crystal & space group & functional & result \\
\hline
orthorhombic Ca3Se4Sr & #65 & r²SCAN+rVV10 & mean phonon frequency (Sr) 128 cm-1; mean phonon frequency (Ca) 173 cm-1; mean phonon frequency (Se) 128 cm-1 \\
monoclinic B3K2O8Sb & #14 & DFT (r2SCAN) & mean phonon frequency (K) 134 cm-1; mean phonon frequency (Sb) 243 cm-1; mean phonon frequency (B) 880 cm-1; mean phonon frequency (O) 524 cm-1 \\
orthorhombic CoMnO4 & #26 & r²SCAN+U+rVV10 & mean phonon frequency (Co) 342 cm-1; mean phonon frequency (Mn) 332 cm-1; mean phonon frequency (O) 500 cm-1 \\
orthorhombic F6PdSr2 & #64 & DFT (r2SCAN) & mean phonon frequency (Sr) 145 cm-1; mean phonon frequency (Pd) 189 cm-1; mean phonon frequency (F) 274 cm-1 \\
2H-Se2Ta & #194 & r²SCAN+rVV10 & mean phonon frequency (Ta) 133 cm-1 \\
rhombohedral Cu4P10Sn & #160 & DFT (r2SCAN) & mean phonon frequency (Cu) 151 cm-1; mean phonon frequency (Sn) 94 cm-1; mean phonon frequency (P) 331 cm-1 \\
cubic MnSe4Zn3 & #215 & DFT (r2SCAN) & mean phonon frequency (Zn) 142 cm-1; mean phonon frequency (Mn) 168 cm-1; mean phonon frequency (Se) 155 cm-1 \\
orthorhombic MgO4SnZn & #74 & DFT (r2SCAN) & mean phonon frequency (Mg) 341 cm-1; mean phonon frequency (Zn) 179 cm-1; mean phonon frequency (Sn) 216 cm-1; mean phonon frequency (O) 461 cm-1 \\
tetragonal NbO6ScSn & #102 & DFT (r2SCAN) & mean phonon frequency (Sc) 270 cm-1; mean phonon frequency (Sn) 205 cm-1; mean phonon frequency (Nb) 237 cm-1; mean phonon frequency (O) 440 cm-1 \\
stannite CdCu2S4Sn & - & DFT (r2SCAN) & mean phonon frequency 186 cm-1; Debye temperature of the mean phonon frequency 356 K; widest phonon gap 78 cm-1; zero point energy 34.5 meV/atom; isochoric specific heat at 298 K 0.377 J/(g K) \\
monoclinic Cl4CsU & #15 & r²SCAN+U & mean phonon frequency (Cs) 50 cm-1; mean phonon frequency (U) 88 cm-1; mean phonon frequency (Cl) 153 cm-1 \\
Ca4FeO5 & C2/m & r²SCAN+U & mean phonon frequency (Ca) 247 cm-1; mean phonon frequency (Fe) 161 cm-1; mean phonon frequency (O) 353 cm-1 \\
tetragonal AgBS2 & #122 & DFT (r2SCAN) & mean phonon frequency (Ag) 77 cm-1; mean phonon frequency (B) 538 cm-1; mean phonon frequency (S) 297 cm-1 \\
Y10RhAl3 & P63/mmc & DFT (r2SCAN) & mean phonon frequency (Y) 116 cm-1; mean phonon frequency (Rh) 111 cm-1; mean phonon frequency (Al) 185 cm-1 \\
SrAu2Ga2 & P4/nmm & DFT (r2SCAN) & mean phonon frequency (Sr) 103 cm-1; mean phonon frequency (Au) 72 cm-1; mean phonon frequency (Ga) 141 cm-1 \\
farringtonite-type Co2MgO8P2 & - & r²SCAN+U & mean phonon frequency (Mg) 297 cm-1; mean phonon frequency (Co) 215 cm-1; mean phonon frequency (P) 646 cm-1; mean phonon frequency (O) 519 cm-1 \\
orthorhombic Al2NiSc & #63 & DFT (r2SCAN) & mean phonon frequency (Sc) 196 cm-1; mean phonon frequency (Ni) 192 cm-1; mean phonon frequency (Al) 280 cm-1 \\
NiSnO3 & R3c & r²SCAN+U & mean phonon frequency (Ni) 230 cm-1; mean phonon frequency (Sn) 210 cm-1; mean phonon frequency (O) 461 cm-1 \\
AgCuGeSe3 & Cc & DFT (r2SCAN) & mean phonon frequency (Ag) 74 cm-1; mean phonon frequency (Cu) 118 cm-1; mean phonon frequency (Ge) 181 cm-1; mean phonon frequency (Se) 148 cm-1 \\
rhombohedral GeMnSe3 & #148 & r²SCAN+rVV10 & mean phonon frequency (Mn) 164 cm-1; mean phonon frequency (Ge) 197 cm-1; mean phonon frequency (Se) 129 cm-1 \\
MgAl2VO6 & P1 & r²SCAN+U & mean phonon frequency (Mg) 346 cm-1; mean phonon frequency (Al) 405 cm-1; mean phonon frequency (V) 340 cm-1; mean phonon frequency (O) 497 cm-1 \\
defect chalcopyrite In2Se4Zn & - & r²SCAN+rVV10 & mean phonon frequency (Zn) 143 cm-1; mean phonon frequency (In) 126 cm-1; mean phonon frequency (Se) 148 cm-1 \\
tetragonal O3SrV & #140 & r²SCAN+U & mean phonon frequency 320 cm-1; Debye temperature of the mean phonon frequency 615 K; widest phonon gap 0 cm-1; zero point energy 59.6 meV/atom; isochoric specific heat at 298 K 0.536 J/(g K) \\
tetragonal Cs3F7Mn & #127 & r²SCAN+U & mean phonon frequency (Cs) 61 cm-1; mean phonon frequency (Mn) 383 cm-1; mean phonon frequency (F) 272 cm-1 \\